Simulation summary

[DFT (PBEsol)] Mn3Pt [Pm-3m]: volume of the unit cell (Z = 1) = 46.35 Å³
[r2SCAN meta-GGA] hexagonal RbMgF3 [P63/mmc]: volume of the conventional unit cell = 415.5 Å³, number of atoms in the cell = 30
[r2SCAN+D3(BJ)] SnI4 [I-42m]: conventional cell volume (Z = 2) = 462.9 Å³, volume per atom = 46.29 Å³
[PET-MAD-S 1.6 (machine-learned potential)] tetragonal AgGaS2: unit cell volume = 344.7 Å³, number of formula units Z = 4
[r2SCAN meta-GGA] NaZnPOS3 [P1]: unit cell volume = 144.3 Å³, number of atoms in the cell = 7, volume per atom = 20.61 Å³
[r2SCAN+U] MnTiO2F4 [P1]: cell volume V = 93.52 Å³, number of formula units Z = 1
[r2SCAN+rVV10] Cs2PtSb2 [Cmcm]: unit-cell volume = 767.4 Å³, number of atoms in the cell = 20
[SCAN] Hf3VC2N2 [P4mm] (remark: doubtful: the run may have ended in a false, metastable or unconverged electronic or spin state): unit-cell volume = 89.98 Å³, number of formula units Z = 1, volume per atom = 11.25 Å³
[DFT (PBEsol)] SrHF [F-43m]: volume of the unit cell (Z = 4) = 192.3 Å³, volume per atom = 16.03 Å³
[DFT (PBEsol)] Hg2PF [R3m]: cell volume V (hexagonal axes, 12 atoms) = 277.3 Å³
[r2SCAN+rVV10] TbTeI [Pmmn]: unit cell volume = 229.0 Å³, number of formula units Z = 2, volume per atom = 38.16 Å³
[vdW-DF3-opt1] Ti2Si2MoC5 [P3m1]: unit-cell volume = 119.0 Å³, number of atoms in the cell = 10, volume per atom = 11.90 Å³
[BEEF-vdW] chalcopyrite LiInTe2 [I-42d]: volume of the conventional unit cell (Z = 4) = 558.6 Å³
[r2SCAN meta-GGA] Ta2VTe4 [C2/m]: conventional cell volume (Z = 2) = 339.5 Å³
[r2SCAN meta-GGA] Pd5CuZn4 [P4/mmm]: volume of the unit cell (Z = 1) = 137.6 Å³
[r2SCAN+rVV10] La2CdO2Se2 [P42/nmc]: unit cell volume = 307.2 Å³, number of atoms in the cell = 14